When monoclinic ordered InP0.5Sb0.5 [C2/m, No. 12] is calculated with PBEsol, the lowest zone-centre optic mode frequency (negative when imaginary) is 76.51 cm⁻¹. When the (110) face of monoclinic lutetium orthothiophosphate [P21/c, No. 14] (terminated by S over 2 S, from the bulk band edges) is calculated with HSE06, the surface IP is 7.08 eV. When cubic Rb3BiSe3 [P213, No. 198] is calculated with r2SCAN+rVV10 shifted to the HSE06 gap, the absorption threshold for vertical transitions at α = 10 μm⁻¹ is 3.00 eV, the α_direct at λ = 589 nm is 0.00 per μm and the ideal solar conversion efficiency of a 0.5 micron thick PV cell without phonon-assisted absorption is 5.8 %. We ran r²SCAN on orthorhombic Ca4Ni [Ibam, No. 72] and found that its V/N is 33.7 Å³ per atom.